crystal & symmetry & case & functional & remark & surface formation energy [J/m2] \\
\hline
Au$_4$Pd$_2$Ca & I4/mmm, no. 139 & (101) surface plane, 12.7 Å thick film & HSE12s & doubtful: it includes the strain energy of another functional's geometry & 1.01 \\
CuPt$_4$ & I4/m, no. 87 & (110) surface plane, 12.9 Å thick film & CHGNet 0.3.0 (machine-learned potential) & - & 1.44 \\
TiCoAl & Cmcm & (001) surface, 6.0 Å film & EAM (force field) & - & 1.38 \\
NbTe$_4$ & P4/mcc, no. 124 & (110) surface plane, outermost layer Te, subsurface Te and Nb & r2SCAN+rVV10 & - & 0.32 \\
pyroxene ZnCaGe$_2$O$_6$ & - & (001) surface plane, 7.9 Å thick film & rigid-ion Morse (force field) & - & 1.25 \\
InLaOSe$_2$ & Aem2, no. 39 & (110) surface plane, 10.6 Å thick film & PET-OMAD-S+D3(BJ) (machine-learned potential) & - & 0.80 \\
Ag2CdGeTe2Se2 & C2 & (201) surface & r2SCAN+rVV10 & - & 0.42 \\
HfP$_2$S$_6$ & Fdd2, no. 43 & (110) surface plane & DFT-r2SCAN & - & 0.16 \\
Ni$_2$BaGe$_2$ & I4/mmm, no. 139 & (105) surface plane, without spin polarization & DFT-r2SCAN & - & 0.79 \\
Sc$_4$AsS$_3$ & I4/mmm, no. 139 & (001) surface plane & DFT-r2SCAN & - & 0.63 \\
half-Heusler SnPdHf & - & (100) surface plane, outermost layer half a layer of Pd, subsurface HfSn & DFT-r2SCAN & - & 1.77 \\
CaRbPS$_4$ & P2$_1$/m, no. 11 & (001) surface plane & DFT-r2SCAN & - & 0.17 \\
AuAg8 & I4/mmm & (110) surface, 18.2 Å film & DFT-PBEsol & - & 1.15 \\
AcN & P63mc & (10-10) surface & r2SCAN+rVV10 & - & 0.91 \\
Sc$_5$SiTe$_4$ & I4/m, no. 87 & (001) surface plane, outermost layer Sc$_5$SiTe$_4$, subsurface Sc$_5$SiTe$_4$ & DFT-r2SCAN & - & 0.45 \\
Co$_2$YB$_2$C & I4/mmm, no. 139 & (001) surface plane & DFT-r2SCAN & - & 2.07 \\
Fe4ZnGa & C2/m & (100) surface, 7.0 Å film & DFT-r2SCAN & doubtful: the cells may differ in a second way, such as a distortion that only some of them made, so their differences needn't come from the stated change & 1.41 \\
ZnRh$_4$Sc$_3$ & R$\bar{3}$m, no. 166 & (0001) surface plane & DFT-r2SCAN & - & 2.02 \\
Sc$_3$As$_2$Te & P6$_3$/mmc, no. 194 & (0001) surface plane, outermost layer half a layer of Te, subsurface Sc & DFT-r2SCAN & - & 1.00 \\
Na$_3$Ca$_4$N$_9$F$_8$ & C2/m, no. 12 & (11$\bar{1}$) surface plane & DFT-r2SCAN & - & 0.39 \\
Ta5W4 & I4/mmm & (107) surface & DFT-r2SCAN & - & 3.16 \\
Hg$_2$TlCl$_5$ & P2$_1$/m, no. 11 & (013) surface plane & r2SCAN+rVV10 & perhaps lowered by a distortion & 0.23 \\
Cu4Si5S8 & I-4m2 & (110) surface & DFT-r2SCAN & - & 0.31 \\
Sn$_2$Au$_3$Pd$_4$ & C2/m, no. 12 & (001) surface plane, 8.4 Å thick film & DFT-HSE06 & doubtful: it includes the strain energy of another functional's geometry & 1.21 \\
MgOHF & Pnma, no. 62 & (100) surface plane, outermost layer O, subsurface H & DFT-r2SCAN & - & 0.77 \\
CdPo & F$\bar{4}$3m, no. 216 & (110) surface plane & r2SCAN+rVV10 & - & 0.31 \\
Ni2TaAl & Fm-3m & (111) surface, ending in half a plane of Al over Ni & DFT-r2SCAN & - & 2.31 \\
SnPb$_3$O$_8$ & P3$_2$21, no. 154 & (21$\bar{3}$0) surface plane & DFT-r2SCAN & perhaps lowered by a distortion & 0.19 \\
SiP$_4$Se$_2$ & P$\bar{1}$, no. 2 & (10$\bar{1}$) surface plane & r2SCAN+rVV10 & perhaps lowered by a distortion & 0.63 \\
ZnTa$_8$ & I4/mmm, no. 139 & (100) surface plane, 9.6 Å thick film & vdW-DF2 & doubtful: it includes the strain energy of another functional's geometry & 2.35 \\
In$_4$BiTe$_3$ & I4/mmm, no. 139 & (101) surface plane & r2SCAN+rVV10 & - & 0.49 \\
CuCoSb$_2$ & P$\bar{3}$m1, no. 164 & (01$\bar{1}$2) surface plane & DFT-r2SCAN & - & 0.84 \\